Task: estimate the r2SCAN+rVV10 result for InSn2I5 in I4/mcm.
Answer: unit cell volume 1170 Å³, number of formula units Z 4 and volume per atom 36.56 Å³

Task: estimate the revPBE result for ZrNbN2 in P4/mmm.
Answer: unit cell volume (4 atoms) 46.26 Å³